Simulation summary

formula  space group  functional  result
Cu2Ge2As3P  C2  r²SCAN  quadrupole coupling size (Ge) 5.00 MHz; highest NQR line (Ge) 0.816 MHz; field gradient Vzz (P) -6.10 ×10²¹ V/m²; field gradient's asymmetry (P) 0.91
ScNi₂Zn₄  I4/mmm  r²SCAN  interband ε2 (3 eV) 15; interband ε2 (5 eV) 8.3